DFT results

formula, space group, method, result
tetragonal rhodium aluminide, P42/mmc, HSE06 hybrid DFT, unit-cell volume (8 atoms) 111.3 Å³
rhombohedral Zn3MgTe4, R3m, r2SCAN meta-GGA, volume of the unit cell (hexagonal axes) 715.6 Å³; number of formula units Z 3
cubic CoNi2Si, F-43m, HSEsol, unit cell volume 160.4 Å³; number of atoms in the cell 16; volume per atom 10.02 Å³
orthorhombic Cu2PtNiSr4P4, Imm2, GGA-PBEsol, conventional cell volume (24 atoms) 485.1 Å³
tetragonal ZnRb2H4, I4/mmm, AM05, cell volume V 232.3 Å³; number of formula units Z 2
T2-Ta5B2Si, I4/mcm, PET-OMat-S (machine-learned potential), volume of the conventional unit cell 452.0 Å³; number of atoms in the cell 32; volume per atom 14.12 Å³
orthorhombic OsMn, Pmma, r2SCAN meta-GGA, unit-cell volume 53.76 Å³; number of formula units Z 2
Fe2RuRh, Fm-3m, r2SCAN meta-GGA, volume of the unit cell (Z = 4) 214.9 Å³; volume per atom 13.43 Å³
hexagonal Tl3Na, P6/mmm, r2SCAN meta-GGA, cell volume V (4 atoms) 118.1 Å³
monoclinic Sn2PbBaO6, Cm, r2SCAN meta-GGA, unit-cell volume 279.3 Å³; number of atoms in the cell 20; volume per atom 13.97 Å³
monoclinic RuTiHf2N4, P2/m, r2SCAN meta-GGA, conventional cell volume 85.60 Å³; number of atoms in the cell 8
alumotantite (aluminum orthotantalate), -, WC, unit cell volume (24 atoms) 241.0 Å³; volume per atom 10.04 Å³
tetragonal Al2La4O, I4/mmm, GGA-PBEsol, unit cell volume (Z = 2) 382.8 Å³; volume per atom 27.35 Å³
orthorhombic Pd2KRbF6, Pmma, r2SCAN meta-GGA, unit cell volume (20 atoms) 313.0 Å³
Sr4InSi3, Pmm2, N12, volume of the unit cell 225.1 Å³; number of atoms in the cell 8
rhombohedral SnMgGe2O6, R3, rVV10, "conventional cell volume (hexagonal axes, 30 atoms) 403.2 Å³"